Computed values

crystal  space group  functional  result
strontium lanthanum telluride Sr2LaTe3  P-3m1, no. 164  r2SCAN+rVV10  d_NN(La–Te) 3.27 Å; d_NN(Sr–Te) 3.30 Å
intermetallic Pd9Ga2Sn  P4/mmm, no. 123  DFT (r2SCAN)  d_NN(Pd–Ga) 2.73 Å; nearest-neighbour Pd–Pd distance 2.74 Å; d_NN(Pd–Sn) 2.79 Å
Cs2CdZn2O4  C2/m  DFT (r2SCAN)  d_NN(Zn–O) 1.94 Å; d_NN(Cd–O) 2.30 Å; d_NN(Cs–O) 3.09 Å
KAg3Mg4F12  Im-3  DFT (r2SCAN)  d_NN(Mg–F) 1.98 Å; d_NN(Ag–F) 2.47 Å; d_NN(K–F) 2.77 Å
SrUS2F  P4/nmm, no. 129  DFT (r2SCAN)  d_NN(Sr–F) 2.47 Å; d_NN(U–S) 2.57 Å
actinium uranium oxide Ac2UO6  Immm, no. 71  DFT (r2SCAN)  d_NN(U–O) 2.14 Å; d_NN(Ac–O) 2.52 Å
tungsten nitride WN2  P6_422, no. 181  DFT (r2SCAN)  d_NN(W–N) 1.84 Å
Yb3P2S8  P-3m1  r2SCAN+rVV10  d_NN(P–S) 2.06 Å; d_NN(Yb–S) 2.77 Å
intermetallic Y3Pd3Al8  C2/m, no. 12  DFT (r2SCAN)  d_NN(Pd–Al) 2.53 Å; d_NN(Y–Al) 3.00 Å
rubidium thallium titanium iodide Rb2TlTiI6  P-1, no. 2  r2SCAN+U+rVV10  d_NN(Ti–I) 2.79 Å; d_NN(Tl–I) 3.36 Å; d_NN(Rb–I) 3.68 Å
Ba5In2Sb  I4/mcm  DFT (r2SCAN)  nearest-neighbour In–In distance 2.91 Å; d_NN(Ba–In) 3.64 Å; d_NN(Ba–Sb) 3.80 Å
calcium hafnium zirconium arsenide Ca3HfZr2As6  C2/m, no. 12  DFT (r2SCAN)  d_NN(Hf–As) 2.74 Å; d_NN(Zr–As) 2.76 Å; d_NN(Ca–As) 2.94 Å
YMgPt4Ga2  R-3m  DFT (r2SCAN)  d_NN(Mg–Pt) 2.54 Å; d_NN(Pt–Ga) 2.56 Å; d_NN(Y–Pt) 3.01 Å
C12H10CuN4O11  P-1  r2SCAN+rVV10  d_NN(Cu–N) 1.97 Å
sodium yttrium magnesium chloride NaYMgCl6  P-31c, no. 163  r2SCAN+rVV10  d_NN(Mg–Cl) 2.50 Å; d_NN(Y–Cl) 2.64 Å; d_NN(Na–Cl) 2.80 Å
Eu2RhH7  C2/c  DFT (r2SCAN)  d_NN(Rh–H) 1.65 Å; d_NN(Eu–H) 2.38 Å
copper indium gallium telluride CuInGa4Te8  P-42m, no. 111  r2SCAN+rVV10  d_NN(Cu–Te) 2.57 Å; d_NN(Ga–Te) 2.61 Å; d_NN(In–Te) 2.80 Å
YCoRuSi2  I-4m2  DFT (r2SCAN)  d_NN(Co–Si) 2.32 Å; d_NN(Ru–Si) 2.32 Å; d_NN(Y–Si) 3.10 Å
K3U3GeS8  R-3m, no. 166  r2SCAN+rVV10  d_NN(U–S) 2.73 Å; d_NN(Ge–S) 2.74 Å; d_NN(K–S) 3.16 Å
Sr2Ag9Zn6  P6/mmm  DFT (r2SCAN)  d_NN(Ag–Zn) 2.66 Å; d_NN(Sr–Zn) 3.29 Å
K3LiPa2Se6  C2/m  r2SCAN+rVV10  d_NN(Pa–Se) 2.87 Å; d_NN(Li–Se) 2.95 Å; d_NN(K–Se) 3.24 Å
Rb5P2Br2  Cmce, no. 64  r2SCAN+rVV10  nearest-neighbour P–P distance 2.18 Å; d_NN(Rb–Br) 3.38 Å; d_NN(Rb–P) 3.40 Å
lanthanum iridium silicide LaIr2Si  Cmcm, no. 63  DFT (r2SCAN)  d_NN(Ir–Si) 2.39 Å; d_NN(La–Ir) 3.08 Å
NbCuZnIn  Pmmm  DFT (r2SCAN)  d_NN(Cu–In) 2.80 Å; d_NN(Nb–Zn) 2.80 Å